Simulation summary

According to r2SCAN+rVV10, rhombohedral HI2Pa [R3m, rhombohedral] has a volume of the conventional unit cell (hexagonal axes) of 328.0 Å³ and a number of atoms in the cell of 12.
At the optB88-vdW level, hexagonal Ir3LaPt2 [P6/mmm, hexagonal] shows a volume of the conventional unit cell of 111.0 Å³ and a number of formula units Z of 1.
According to PET-OMat-S (machine-learned potential), tetragonal Li3SbO4 (lithium orthoantimonate) [I4/mmm, tetragonal] has a volume of the conventional unit cell of 152.8 Å³ and a number of formula units Z of 2.
At the r2SCAN level, trigonal AuIn2Pd2 [P3m1, trigonal] shows a volume of the conventional unit cell (5 atoms) of 96.40 Å³.
At the r2SCAN level, Ti3ZnIn2 [P4/mmm] shows a volume of the conventional unit cell of 106.2 Å³ and a number of formula units Z of 1.
At the EAM (force field) level, Cu3Co2Pt4 [C2/m] shows a volume of the conventional unit cell (Z = 2) of 226.9 Å³.
At the revPBE level, orthorhombic BaHo2O5Zn [Pnma, orthorhombic] shows a volume of the conventional unit cell of 514.8 Å³ and a number of atoms in the cell of 36.
At the SevenNet-0 (machine-learned potential) level, Hf3Ni3Ge2Si [P-62m] shows a volume of the conventional unit cell (Z = 1) of 135.3 Å³ and a volume per atom of 15.03 Å³.
According to r2SCAN, β-molybdenum disilicide has a volume of the conventional unit cell of 119.7 Å³, a number of atoms in the cell of 9 and a volume per atom of 13.30 Å³.
According to r2SCAN, MgTaN2 [P4/mmm] has a volume of the conventional unit cell of 40.65 Å³, a number of atoms in the cell of 4 and a volume per atom of 10.16 Å³.
According to r2SCAN, monoclinic Si2Sn3 [Cm, monoclinic] has a volume of the conventional unit cell of 570.5 Å³ and a number of formula units Z of 4.
According to rev-vdW-DF2, orthorhombic PdTaTe5 [Cmcm, orthorhombic] has a volume of the conventional unit cell (Z = 4) of 779.6 Å³.
At the HSE06 level, rhombohedral Ga2In3P4Sb [R3m, rhombohedral] shows a volume of the conventional unit cell (hexagonal axes, 30 atoms) of 756.4 Å³.
At the r2SCAN level, orthorhombic C2K3O6 [Pnnm, orthorhombic] shows a volume of the conventional unit cell (Z = 2) of 372.9 Å³ and a volume per atom of 16.95 Å³.
At the LDA level, monoclinic GeHf2O8Zn2 [C2/m, monoclinic] shows a volume of the conventional unit cell (26 atoms) of 296.1 Å³.
At the r2SCAN+U level, triclinic Cu2NiO5Zn [P-1, triclinic] shows a volume of the conventional unit cell (Z = 2) of 178.0 Å³.